Computed values

At the HSE06+SOC level, holes in TlCu3Se2 (space group C2/m) shows a thermoelectric power (TEP) at 900 K with doping of 1e+18 per cubic centimetre of -54 μV K⁻¹, a thermoelectric power (TEP) at 900 K with doping of 1e+19 per cubic centimetre of 344 μV K⁻¹, a thermoelectric power (TEP) at 900 K with doping of 1e+20 per cubic centimetre of 269 μV K⁻¹ and a thermoelectric power (TEP) at 900 K with doping of 1e+21 per cubic centimetre of 110 μV K⁻¹.
At the r2SCAN+rVV10 with HSE06 band edges level, a vertical WTeS/MoxW1−xS2 (x = 0.75) heterostructure of monolayers shows a conduction-band offset (WTeS minus Mo0.75W0.25S2) of -0.275 eV.
At the r2SCAN+rVV10 level, C2/m SrBi2O4(100) on Fd-3m La2Hf2O7(110) shows a work of separation (WoS) of 0.50 J/m2, a minimum interfacial distance of 2.23 Å and a dipole-induced potential shift at the interface of -0.60 eV.
At the r2SCAN level, Ag3SiCl2F6 (space group C2/m) shows a magnetic moment of 0.08 μB per atom.
According to r2SCAN+SOC, electron transport in dipotassium dodecahydrododecaborate (space group Fm-3) has a maximum S²σ/τ at room temperature of 3.1 ×10¹⁰ W/(m K² s), a maximum S²σ/τ at 600 K of 8.4 ×10¹⁰ W/(m K² s) and a maximum S²σ/τ at 900 K of 15 ×10¹⁰ W/(m K² s).
At the r2SCAN+U+rVV10 level, CsSrVBr6 (space group P312) shows an abs(CQ) for Sr of 24.8 MHz, a highest nuclear quadrupole resonance frequency of strontium of 4.13 MHz, a principal EFG component Vzz at the V site of 7.06 ×10²¹ V/m², a V quadrupolar asymmetry parameter ηQ of 0.00, an abs(CQ) for V of 8.87 MHz and a highest nuclear quadrupole resonance frequency of vanadium of 1.90 MHz.
At the r2SCAN level, Sc4C2BiAs (space group P-6m2) shows a Sc 3d contribution to N(EF) in states per eV per Sc atom of 0.24, a C 2p contribution to N(EF) in states per eV per C atom of 0.032, a Bi 6s contribution to N(EF) in states per eV per Bi atom of 0.016, a Bi 6p contribution to N(EF) in states per eV per Bi atom of 0.38, an As 4s contribution to N(EF) in states per eV per As atom of 0.004 and an As 4p contribution to N(EF) in states per eV per As atom of 0.55.
At the PBEsol+SOC level, Ir2ZnAl (space group P4/mmm) shows an energy of the highest-frequency phonon mode of 48 meV.
At the r2SCAN level, CaMgAgAu (space group F-43m) shows an imaginary dielectric function ε2 (interband only) at 3 eV of 1.7 and an imaginary dielectric function ε2 (interband only) at 5 eV of 4.0.
At the r2SCAN+rVV10 level, Sn4AsSe3 (space group I4/mmm) shows an imaginary dielectric function ε2 (interband only) at 3 eV of 18 and an imaginary dielectric function ε2 (interband only) at 5 eV of 4.1.
At the r2SCAN+rVV10 with HSE06 band edges level, P-3m1 AgScSe2(10-10) on P4/nmm NdOCl(001) (remark: 4f levels left out) shows a valence-band offset (AgScSe2 minus NdOCl) of 2.53 eV and a conduction-band offset (AgScSe2 minus NdOCl) of -2.06 eV.
At the r2SCAN+SOC level, electrons in IrTaO4 (space group I41md) (remark: The undoped crystal's own electrons and holes change the coefficient by 10 μV/K or more up to 10¹⁸ per cm³ at 900 K, and the second set's often at heavier doping and lower temperature too. Those values hang on the gap, and on giving electrons and holes the same relaxation time. r2SCAN usually makes a gap too narrow. HSE06 gives these bands a gap of 2.34 eV) shows a largest ratio of power factor to scattering time at room temperature with a thermopower of at least 100 μV/K in magnitude of 10 ×10¹⁰ W/(m K² s).